Pd2W (Immm) by DFT (r2SCAN) → conventional cell volume 88.97 Å³, number of formula units Z 2, volume per atom 14.83 Å³
elemental selenium (R-3m) by rVV10 → cell volume (hexagonal axes, 6 atoms) 164.9 Å³
Na2SrBe2F8 (R-3m) by DFT-PBEsol → volume of the unit cell (hexagonal axes) 451.3 Å³, number of atoms in the cell 39, volume per atom 11.57 Å³
stannite-type copper cadmium tin selenide by DFT (r2SCAN) → unit-cell volume (Z = 2) 393.3 Å³